Simulation summary

Task: estimate the r²SCAN result for the Mn-Pt-Ga compound MnPt9Ga2 [P4/mmm, No. 123].
Answer: magnetic moment 4.68 μB/formula unit

Q: What does HSE06+D3 give for NaYHgS3 (sodium yttrium mercury sulfide) [Cmcm, No. 63]?
A: The magnetic moment is 0.00 μB/formula unit.

Q: What does r²SCAN give for the Fe-Co-Be compound FeCo2Be [P4/mmm, No. 123]?
A: The magnetic moment is 0.00 μB/formula unit.

Q: What does r²SCAN give for monoclinic arsenic trisulfide?
A: The magnetic moment is 0.00 μB/formula unit.

Q: What does r²SCAN+rVV10 give for CsCu2OsCl8 [C2/m]?
A: The magnetic moment is 3.0 μB/formula unit.

Q: What does r²SCAN+rVV10 give for CuInSi2As4 [I-4, No. 82]?
A: The magnetic moment is 0.00 μB/formula unit.

Task: estimate the r²SCAN result for the Mg-Ni-Pt compound MgNiPt2 [P4/mmm, No. 123].
Answer: magnetic moment 1.21 μB/formula unit

Q: What does r²SCAN+rVV10 give for Rb2AgVS4 (rubidium silver vanadium sulfide) [Fddd, No. 70]?
A: The magnetic moment is 0.00 μB/formula unit.

Task: estimate the r²SCAN+rVV10 result for Cu3NiS5 (copper nickel sulfide) [Cmcm, No. 63].
Answer: magnetic moment 0.00 μB/formula unit

Task: estimate the B1WC result for chromium(II) bromide (CrBr2) [Cmc2_1, No. 36] (remark: not the ground state).
Answer: magnetic moment 4.00 μB/formula unit

Task: estimate the r²SCAN+rVV10 result for KFeH4P4O14 [P-1, No. 2].
Answer: magnetic moment 0.00 μB/formula unit

Task: estimate the GGA-PBE result for Na2MnO3 (sodium manganese oxide) [C2/m, No. 12].
Answer: magnetic moment 0.00 μB/formula unit

Q: What does r²SCAN give for CaBAsO5 [C2/c, No. 15]?
A: The magnetic moment is 0.00 μB/formula unit.

Task: estimate the r²SCAN result for the Ir-Ga compound IrGa [P2_13, No. 198].
Answer: magnetic moment 0.00 μB/formula unit

Q: What does r²SCAN give for K4Al3Si3O12Br [P-43n]?
A: The magnetic moment is 0.00 μB/formula unit.

Task: estimate the r²SCAN result for Rb3Au3As2 (rubidium gold arsenide) [R-3m, No. 166].
Answer: magnetic moment 0.00 μB/formula unit